Simulation summary

PtCu [Pm-3m]
functional: HSE06
formation energy: -0.14 eV per atom

BiScS3 [R3c]
functional: r2SCAN
formation energy: -1.27 eV per atom

orthorhombic CsSmGeSe₄ [#19]
functional: r2SCAN+D4
formation energy: -1.36 eV per atom

RbAgSnBi2 [P-3m1]
functional: r2SCAN
formation energy: -0.20 eV per atom

Ca3Sr3As4P2 [P-62m]
functional: rSCAN
remark: doubtful: it includes the strain energy of another functional's geometry
formation energy: -1.25 eV per atom

chalcopyrite ZnSnAs₂ [#122]
functional: HSE06
formation energy: -0.27 eV per atom
expt.: formation enthalpy = -58.6 kJ/mol, or -0.152 eV/atom

monoclinic K₂CeNpTe₄ [#10]
functional: r2SCAN+rVV10
formation energy: -1.55 eV per atom

monoclinic MgGeN₂O₈ [#12]
functional: WC
remark: doubtful: it includes the strain energy of another functional's geometry
formation energy: -0.75 eV per atom